Computed values

monoclinic BaCa₂LaTe₄ in P2/m was studied in r2SCAN+rVV10, where its magnitude of C_Q(La) equals 6.33 MHz and its highest nuclear quadrupole resonance frequency of lanthanum equals 1.35 MHz.
cubic Li₄Be₃(PO₄)₃Br in P4̄3n was studied in DFT (r2SCAN), where its magnitude of C_Q(O) equals 5.77 MHz, its highest nuclear quadrupole resonance frequency of oxygen equals 1.70 MHz and its principal EFG component V_zz at the Br site equals 0.00 ×10²¹ V/m².
hexagonal Ti₄AuZnN₂ in P6̄m2 was studied in DFT (r2SCAN), where its magnitude of C_Q(N) equals 0.086 MHz and its highest nuclear quadrupole resonance frequency of nitrogen equals 0.065 MHz.
trigonal PdCuSb₂ in P3̄m1 was studied in DFT (r2SCAN), where its magnitude of C_Q(Cu) equals 19.8 MHz, its highest nuclear quadrupole resonance frequency of copper equals 9.89 MHz, its principal EFG component V_zz at the Sb site equals 5.60 ×10²¹ V/m², its asymmetry parameter of the electric field gradient at Sb equals 0.00, its magnitude of C_Q(Sb) equals 73.5 MHz and its highest nuclear quadrupole resonance frequency of antimony equals 22.1 MHz.
Within r2SCAN+rVV10, monoclinic CsBeI₃ in C2/m is found to have a magnitude of C_Q(Be) of 0.213 MHz and a highest nuclear quadrupole resonance frequency of beryllium of 0.116 MHz.
Within r2SCAN+rVV10, tetragonal Rb₂K₂OI₂ in I4/mmm is found to have a magnitude of C_Q(K) of 11.8 MHz, a highest nuclear quadrupole resonance frequency of potassium of 5.92 MHz, a principal EFG component V_zz at the O site of -0.48 ×10²¹ V/m², an asymmetry parameter of the electric field gradient at O of 0.00, a magnitude of C_Q(O) of 0.296 MHz and a highest nuclear quadrupole resonance frequency of oxygen of 0.089 MHz.
monoclinic CuIn₂F₈ in C2/m was studied in r2SCAN+U, where its magnitude of C_Q(In) equals 117 MHz and its highest nuclear quadrupole resonance frequency of indium equals 18.5 MHz.
Within r2SCAN+U, triclinic BiMn(BO₃)₂ in P1̄ is found to have a magnitude of C_Q(Mn) of 41.1 MHz, a highest nuclear quadrupole resonance frequency of manganese of 12.3 MHz, a principal EFG component V_zz at the B site of 3.13 ×10²¹ V/m², an asymmetry parameter of the electric field gradient at B of 0.20, a magnitude of C_Q(B) of 3.07 MHz and a highest nuclear quadrupole resonance frequency of boron of 1.54 MHz.
trigonal LuSnSbO₆ in P312 was studied in DFT (r2SCAN), where its magnitude of C_Q(O) equals 5.47 MHz and its highest nuclear quadrupole resonance frequency of oxygen equals 1.55 MHz.
Within DFT (r2SCAN), hexagonal CaCuAl in P6̄2m is found to have a magnitude of C_Q(Al) of 0.971 MHz and a highest nuclear quadrupole resonance frequency of aluminum of 0.285 MHz.
Within r2SCAN+U, monoclinic Mn₂Ta₂O₇ in C2/m is found to have a magnitude of C_Q(Ta) of 460 MHz and a highest nuclear quadrupole resonance frequency of tantalum of 88.1 MHz.
Within DFT (r2SCAN), orthorhombic NbCoB₃ in Cmcm is found to have a magnitude of C_Q(Co) of 28.5 MHz and a highest nuclear quadrupole resonance frequency of cobalt of 6.06 MHz.
Within DFT (r2SCAN), cubic RuO₂ in Pa3̄ is found to have a magnitude of C_Q(O) of 2.36 MHz and a highest nuclear quadrupole resonance frequency of oxygen of 0.709 MHz.
Within DFT (r2SCAN), Hf4TiIn in C2/m is found to have a magnitude of C_Q(In) of 53.7 MHz and a highest nuclear quadrupole resonance frequency of indium of 8.41 MHz.
orthorhombic Sc₂Ni₂Al in Immm was studied in DFT (r2SCAN), where its magnitude of C_Q(Ni) equals 20.4 MHz, its highest nuclear quadrupole resonance frequency of nickel equals 10.2 MHz, its principal EFG component V_zz at the Al site equals 3.25 ×10²¹ V/m², its asymmetry parameter of the electric field gradient at Al equals 0.48, its magnitude of C_Q(Al) equals 11.5 MHz and its highest nuclear quadrupole resonance frequency of aluminum equals 3.31 MHz.
HfCr2Al4 in I4/mmm was studied in DFT (r2SCAN), where its magnitude of C_Q(Cr) equals 11.0 MHz, its highest nuclear quadrupole resonance frequency of chromium equals 5.49 MHz, its principal EFG component V_zz at the Al site equals 0.83 ×10²¹ V/m², its asymmetry parameter of the electric field gradient at Al equals 0.98, its magnitude of C_Q(Al) equals 2.93 MHz and its highest nuclear quadrupole resonance frequency of aluminum equals 0.778 MHz.